Simulation summary

We ran r²SCAN+rVV10 on tetragonal Ag2MgSnTe4 in I-4 and found that its E(VB) − E(VB−1) is 0.02 eV.
We ran DFT (r2SCAN) on orthorhombic CsRbCdGe in Amm2 and found that its E(VB) − E(VB−1) is 0.53 eV.
We ran DFT (r2SCAN) on orthorhombic CsTcO4 (cesium pertechnetate) in Pnma and found that its E(VB) − E(VB−1) is 0.00 eV.
We ran r²SCAN+rVV10 on triclinic C17H15BrN2O2 in P-1 and found that its E(VB) − E(VB−1) is 0.07 eV.
We ran r²SCAN+rVV10 on triclinic C7H9Cl4Hg2NO in P-1 and found that its E(VB) − E(VB−1) is 0.00 eV.
When NaAlF4 in P21/c is calculated with DFT (r2SCAN), the E(VB) − E(VB−1) is 0.06 eV.
We ran r²SCAN+rVV10 on BaYAuTeSe2 in Cmcm and found that its E(VB) − E(VB−1) is 0.10 eV.
We ran DFT (r2SCAN) on monoclinic Sr3Y2UN6 in C2/m and found that its E(VB) − E(VB−1) is 0.00 eV.
When monoclinic CsScGeS4 in P2_1/m is calculated with r²SCAN+rVV10, the E(VB) − E(VB−1) is 0.37 eV.
When monoclinic Ac(CN2)Br in P2_1/m is calculated with DFT (r2SCAN), the E(VB) − E(VB−1) is 0.00 eV.
When tetragonal GeS2 (germanium(IV) sulfide) in P4_2/nmc is calculated with r²SCAN+rVV10, the E(VB) − E(VB−1) is 0.00 eV.
When orthorhombic C3H8N2O6Zn in P2_12_12_1 is calculated with r²SCAN+rVV10, the E(VB) − E(VB−1) is 0.00 eV.
When orthorhombic Ba2ScAlSe5 in Cmc2_1 is calculated with r²SCAN+rVV10, the E(VB) − E(VB−1) is 0.00 eV.
When monoclinic potassium holmium tungstate is calculated with DFT (r2SCAN), the E(VB) − E(VB−1) is 0.01 eV.
We ran r²SCAN+rVV10 on triclinic C8H12Cl4N4S2Zn in P-1 and found that its E(VB) − E(VB−1) is 0.03 eV.
We ran r²SCAN+rVV10 on rhombohedral KSeH in R3m and found that its E(VB) − E(VB−1) is 0.00 eV.
When Mg3CrN4 in Pmn21 is calculated with DFT (r2SCAN), the E(VB) − E(VB−1) is 0.08 eV.
We ran DFT (r2SCAN) on BeGaF5 in C2/c and found that its E(VB) − E(VB−1) is 0.09 eV.
We ran DFT (r2SCAN) on monoclinic CsKLiH3 in P2_1/m and found that its E(VB) − E(VB−1) is 0.00 eV.
When scheelite-type NaIO4 in I41/a is calculated with DFT (r2SCAN), the E(VB) − E(VB−1) is 0.00 eV.
When monoclinic Ba2Ta2S7 in C2/m is calculated with r²SCAN+rVV10, the E(VB) − E(VB−1) is 0.19 eV.
When orthorhombic TaAsO4 in Pnna is calculated with DFT (r2SCAN), the E(VB) − E(VB−1) is 0.00 eV.
When Rb4HCl3 in Cmmm is calculated with r²SCAN+rVV10, the E(VB) − E(VB−1) is 2.11 eV.
When orthorhombic C5H5BF4KNO in Pbcm is calculated with r²SCAN+rVV10, the E(VB) − E(VB−1) is 0.00 eV.
When monoclinic FeP4 (iron tetraphosphide) in C2/c is calculated with DFT (r2SCAN), the E(VB) − E(VB−1) is 0.43 eV.
We ran DFT (r2SCAN) on monoclinic Ag4CdGe2S7 in Cc and found that its E(VB) − E(VB−1) is 0.03 eV.
When monoclinic CsLuW2O8 in P2/c is calculated with DFT (r2SCAN), the E(VB) − E(VB−1) is 0.00 eV.
We ran r²SCAN+rVV10 on triclinic PtS2Cl6 in P-1 and found that its E(VB) − E(VB−1) is 0.32 eV.
When monoclinic Y4OsBr4 in C2/c is calculated with r²SCAN+rVV10, the E(VB) − E(VB−1) is 0.01 eV.
We ran r²SCAN+rVV10 on tetragonal K5Se3 in I4/m and found that its E(VB) − E(VB−1) is 0.00 eV.
We ran DFT (r2SCAN) on monoclinic SrLaReN4 in P2_1/m and found that its E(VB) − E(VB−1) is 0.02 eV.
When C15H18ClNO2 in P-1 is calculated with r²SCAN+rVV10, the E(VB) − E(VB−1) is 0.00 eV.